Task: estimate the hybrid DFT (HSE06) result for CuTiHf in I4mm.
Answer: conventional cell volume (Z = 2) 102.8 Å³ and volume per atom 17.13 Å³

Task: estimate the DFT (r2SCAN) result for HgMnCl$_{2}$ in C2/m.
Answer: cell volume (8 atoms) 217.2 Å³

Q: What does r2SCAN+rVV10 give for TiAl2 in P63/mmc?
A: The conventional cell volume is 188.8 Å³ and the number of formula units Z is 4.

Task: estimate the MACE-MPA-0 (machine-learned potential) result for Al$_{4}$Pt$_{5}$Cu$_{3}$Ru$_{2}$ in Amm2.
Answer: conventional cell volume 403.6 Å³ and number of atoms in the cell 28

Task: estimate the DFT (r2SCAN) result for Ir$_{4}$YNaSi$_{4}$ in P4/mmm.
Answer: unit cell volume (10 atoms) 164.0 Å³ and volume per atom 16.40 Å³

Q: What does DFT (r2SCAN) give for Ti$_{3}$SnCGe$_{3}$ in Cm?
A: The conventional cell volume (16 atoms) is 266.6 Å³.

Task: estimate the DFT (r2SCAN) result for ZrTaSi in Pnma.
Answer: unit cell volume 215.2 Å³ and number of formula units Z 4

Q: What does rev-vdW-DF2 give for CO in Fm-3m?
A: The cell volume (8 atoms) is 62.35 Å³.

Q: What does PET-OMAD-S (machine-learned potential) give for AlB2PAs2 in Imm2?
A: The cell volume V (12 atoms) is 187.3 Å³ and the volume per atom is 15.60 Å³.

Q: What does DFT (r2SCAN) give for ZrGe$_{2}$N$_{4}$ in P2$_{1}$/m?
A: The unit cell volume (42 atoms) is 543.9 Å³.

Q: What does DFT-PBEsol give for Li$_{7}$N$_{2}$F in Cm?
A: The volume of the conventional unit cell is 182.2 Å³, the number of atoms in the cell is 20 and the volume per atom is 9.110 Å³.

Task: estimate the PET-MAD-S 1.6 (machine-learned potential) result for MgS$_{2}$ in R$\bar{3}$m.
Answer: unit-cell volume (hexagonal axes, 9 atoms) 184.3 Å³

Q: What does DFT (r2SCAN) give for SnV$_{2}$C MAX phase?
A: The conventional cell volume is 108.2 Å³ and the number of atoms in the cell is 8.

Q: What does r2SCAN+D4 give for HgBr2 in C2/m?
A: The cell volume is 197.6 Å³ and the number of atoms in the cell is 6.

Q: What does vdW-DF-C09 give for BiInNiCo in Pmn2$_{1}$?
A: The volume of the unit cell is 143.5 Å³ and the number of atoms in the cell is 8.

Task: estimate the PET-MAD-S 1.6+D3(BJ) (machine-learned potential) result for Al$_{3}$Ga$_{5}$S$_{8}$ in P3m1.
Answer: unit cell volume 343.3 Å³, number of formula units Z 1 and volume per atom 21.46 Å³

Task: estimate the DFT-PBE result for HfNbTi2O8 in C222.
Answer: cell volume 307.4 Å³ and number of atoms in the cell 24

Task: estimate the DFT (r2SCAN) result for AlGa$_{2}$Ti$_{3}$ in C2/c.
Answer: cell volume V 379.4 Å³ and number of formula units Z 4

Task: estimate the rev-vdW-DF2 result for RuMnI$_{6}$ in C2/m (remark: doubtful).
Answer: volume of the conventional unit cell (Z = 2) 515.2 Å³ and volume per atom 32.20 Å³

Task: estimate the SevenNet-0 (machine-learned potential) result for CuFeSi in Cmcm.
Answer: volume of the conventional unit cell 143.9 Å³ and number of atoms in the cell 12

Q: What does r2SCAN+rVV10 give for PuLaKBr$_{6}$ in P$\bar{3}$1c?
A: The cell volume V (Z = 2) is 683.8 Å³.

Q: What does r2SCAN+rVV10 give for Mo2Tc in P-3m1?
A: The cell volume V (6 atoms) is 90.72 Å³.

Task: estimate the DFT (r2SCAN) result for AlSc$_{2}$ in P6$_{3}$/mmc.
Answer: cell volume (Z = 2) 127.8 Å³

Q: What does PET-OMAD-S+D3(BJ) (machine-learned potential) give for SnMg$_{4}$Si$_{3}$N$_{8}$ in P3m1?
A: The unit cell volume is 181.3 Å³, the number of formula units Z is 1 and the volume per atom is 11.33 Å³.

Q: What does DFT (LDA) give for Si$_{3}$Sn in P$\bar{4}$m2?
A: The unit cell volume is 91.04 Å³, the number of formula units Z is 1 and the volume per atom is 22.76 Å³.

Task: estimate the DFT-PBE result for IrCoNiAl3 in P3m1.
Answer: volume of the conventional unit cell 75.94 Å³ and number of formula units Z 1

Task: estimate the PET-OMat-S (machine-learned potential) result for Cr$_{2}$W$_{3}$ in P4/mmm.
Answer: cell volume V 143.7 Å³ and number of atoms in the cell 10

Task: estimate the SCAN+rVV10 result for ZrHf$_{4}$BN$_{4}$ in I4/m.
Answer: unit cell volume 238.0 Å³ and number of formula units Z 2

Task: estimate the GFN1-xTB (tight binding) result for WS$_{3}$ in P4/nmm (remark: doubtful: it relaxed to a cell whose proportions differ from the given one's by over 8%).
Answer: unit cell volume 215.4 Å³ and number of atoms in the cell 8

Q: What does DFT (r2SCAN) give for AgF in Cmcm?
A: The volume of the unit cell (8 atoms) is 112.4 Å³.

Task: estimate the PBE+D3(BJ) result for B1 NaBr.
Answer: conventional cell volume (8 atoms) 205.8 Å³

Task: estimate the DFT-PBE result for CuAu-ordered Ga2PAs in P-4m2.
Answer: conventional cell volume (4 atoms) 88.87 Å³ and volume per atom 22.22 Å³